First-principles data

compound; symmetry; theory; result
Ni7Ag; Fm-3m; GGA-PBEsol; unit-cell volume (32 atoms) 357.8 Å³
zinc-blende InP; F-43m; PET-MAD-S 1.6+D3(BJ) (machine-learned potential); "cell volume V 202.9 Å³; number of formula units Z 4; volume per atom 25.36 Å³"
Cr2O8ScTl; P-3m1, No. 164; r2SCAN+U; "unit-cell volume 200.3 Å³; number of atoms in the cell 12; volume per atom 16.69 Å³"
LiCdBO3 (lithium cadmium borate); P-1, No. 2; GGA-PBEsol; "unit cell volume 131.4 Å³; number of formula units Z 2"
Na3PS2Se2; Fmm2, No. 42; r2SCAN+rVV10; "volume of the unit cell 716.5 Å³; number of atoms in the cell 32; volume per atom 22.39 Å³"
AlO6Sc3; R-3, No. 148; HSE; "unit cell volume (hexagonal axes) 657.0 Å³; number of formula units Z 6"
ZrPtIn5; P4/mmm; r²SCAN; "conventional cell volume (7 atoms) 155.5 Å³; volume per atom 22.21 Å³"
CClN; Pmmn; r2SCAN+D3(BJ); "unit-cell volume 115.3 Å³; number of atoms in the cell 6; volume per atom 19.22 Å³"
Li2GeN2; I-42d; r²SCAN; "cell volume 204.2 Å³; number of formula units Z 4"
MgAg3; P63/mmc; GGA-PBEsol; unit-cell volume (8 atoms) 135.8 Å³
Al2PAs; R3m; GFN1-xTB (tight binding); unit-cell volume (hexagonal axes, 12 atoms) 257.3 Å³
AlFe2Ga; P4/mmm, No. 123; r²SCAN; "volume of the unit cell 51.12 Å³; number of formula units Z 1; volume per atom 12.78 Å³"
AlCs2H5; P4/mmm, No. 123; SevenNet-l3i5 (machine-learned potential); "unit cell volume (8 atoms) 162.7 Å³; volume per atom 20.33 Å³"
Na2NiPd2Se4; Fmmm; HSE; "unit cell volume (36 atoms) 818.3 Å³; volume per atom 22.73 Å³"
Co2KS2; I4/mmm, No. 139; r2SCAN+rVV10; "volume of the unit cell 180.8 Å³; number of formula units Z 2"
BN4SbSi; R3, No. 146; HSE; "volume of the unit cell (hexagonal axes) 303.8 Å³; number of formula units Z 3"